[DFT (r2SCAN)] NaMoO3 [Pm-3m]: conventional cell volume = 57.75 Å³, number of formula units Z = 1
[r²SCAN+rVV10] TlPb2LuS4 [No. 65]: conventional cell volume (Z = 2) = 407.4 Å³
[r²SCAN+U] Ca2MgMo3O8 [No. 12]: conventional cell volume (28 atoms) = 369.3 Å³
[DFT (r2SCAN)] M'-YTaO4: conventional cell volume = 147.2 Å³, number of atoms in the cell = 12
[DFT-PBE] CsKS [No. 186]: conventional cell volume = 219.3 Å³, number of formula units Z = 2, volume per atom = 36.55 Å³
[DFT-PBE] Hf3ZrO8 [P-4m2]: conventional cell volume = 136.3 Å³, number of formula units Z = 1, volume per atom = 11.36 Å³
[r²SCAN+rVV10] Ba2InAs2F [No. 132]: conventional cell volume (12 atoms) = 344.4 Å³, volume per atom = 28.70 Å³
[OFR2] MoPt2-type VPt2: conventional cell volume (Z = 2) = 85.44 Å³
[DFT (r2SCAN)] LiFe6Ge6 [No. 191]: conventional cell volume (13 atoms) = 176.7 Å³
[DFT (r2SCAN)] Cd3S2Se [Imm2]: conventional cell volume (12 atoms) = 318.7 Å³
[MS1] Ta3C2S [No. 194]: conventional cell volume = 149.2 Å³, number of atoms in the cell = 12
[DFT (r2SCAN)] CsNaCdO2 [C2/m]: conventional cell volume (Z = 4) = 389.8 Å³
[r²SCAN+rVV10] Sr5As3F [I4/mcm]: conventional cell volume = 1018 Å³, number of atoms in the cell = 36, volume per atom = 28.27 Å³
[DFT (r2SCAN)] NaLaScNbO6 [No. 12]: conventional cell volume = 510.0 Å³, number of formula units Z = 4
[DFT-PBEsol] RhAu8 [No. 139]: conventional cell volume = 298.3 Å³, number of formula units Z = 2, volume per atom = 16.57 Å³
[DFT-PBEsol] rhombohedral K2Sn2O3: conventional cell volume (hexagonal axes) = 442.7 Å³, number of formula units Z = 3
[SevenNet-0 (machine-learned potential)] ZrNbN2 [No. 51]: conventional cell volume (8 atoms) = 93.04 Å³
[DFT-PBE] LiI [No. 70]: conventional cell volume = 1269 Å³, number of atoms in the cell = 32
[DFT (r2SCAN)] ErGaO3 [No. 63]: conventional cell volume = 211.4 Å³, number of atoms in the cell = 20
[DFT (r2SCAN)] Ti2PdCuGa4 [No. 38]: conventional cell volume (16 atoms) = 243.4 Å³
[DFT (r2SCAN)] NiCu [I41/amd]: conventional cell volume (8 atoms) = 86.92 Å³
[DFT-PBEsol] WAg [No. 166]: conventional cell volume (hexagonal axes) = 95.96 Å³, number of formula units Z = 3, volume per atom = 15.99 Å³
[DFT (LDA)] W2Ge3 [No. 139]: conventional cell volume (10 atoms) = 147.4 Å³
[DFT (LDA)] InAlP2 [No. 122]: conventional cell volume = 358.1 Å³, number of formula units Z = 4